Computed values

## CsPbH3F6 [R-3, rhombohedral]
r2SCAN meta-GGA results
first-neighbor distance r(H–F): 1.14 Å
first-neighbor distance r(Pb–F): 2.47 Å
first-neighbor distance r(Cs–F): 3.30 Å

## Al2Ti6C [Fm-3m, cubic]
G0W0@r2SCAN results
excited-electron lifetime at 2 eV from one-shot GW: 3.6 fs
λ_IMFP of electrons at an energy of 2 eV (G0W0): 0.6 nm
λ_IMFP of electrons at an energy of 5 eV (G0W0): 0.3 nm
τ_h at 2 eV (G₀W₀): 3.7 fs
hole λ_inel (2 eV, G₀W₀): 0.7 nm

## OsMg2BaH8 [P42/mmc, tetragonal]
r2SCAN meta-GGA results
remark: has imaginary modes
most negative phonon frequency: -32 cm⁻¹
highest phonon frequency ω_max: 2077 cm⁻¹

## GaAs(001) covered by NiAs
r2SCAN meta-GGA results
interface energy E_int: 0.97 J m-2

## Mg3V2O8 [Cmce], electrons
HSE06 with spin–orbit coupling results
remark: The electrons are so heavy that they may hop rather than move in bands, which the calculation assumes
maximum power factor per unit relaxation time (PF/τ) at room temperature: 10 ×10¹⁰ W/(m K² s)
maximum power factor per unit relaxation time (PF/τ) at 600 K: 12 ×10¹⁰ W/(m K² s)
maximum power factor per unit relaxation time (PF/τ) at 900 K: 11 ×10¹⁰ W/(m K² s)

## PaLiCl5 [C2/c, monoclinic]
r2SCAN+rVV10 results
formation energy relative to the convex hull: 71 meV/atom
cohesive energy per atom: 4.33 eV atom⁻¹
density: 3.30 g/cm^3
ΔE_f with SOC: -2.174 eV atom⁻¹

## K3IO5 [P4/nmm, tetragonal]
r2SCAN meta-GGA results
EFG V_zz (I): 0.97 ×10²¹ V/m²
asymmetry parameter η of the I EFG tensor: 0.00
abs(C_Q) for I: 16.1 MHz
max. NQR freq. (I): 4.84 MHz

## tin dichloride difluoride (SnCl2F2) [P-1, triclinic]
r2SCAN+rVV10 results
formation energy relative to the convex hull: 37 meV/atom
cohesive energy per atom: 3.51 eV atom⁻¹
density: 3.42 g/cm^3
ΔE_f with SOC: -1.932 eV atom⁻¹